Simulation summary

baddeleyite-type HfO2, F dopant on an O site complexed with a Hf monovacancy by HSE (remark: the host may rearrange around F_O–v_Hf(+2); a lower state of F_O–v_Hf(+2) may be missing; shallow levels aren't counted) -> highest stable charge state 2 e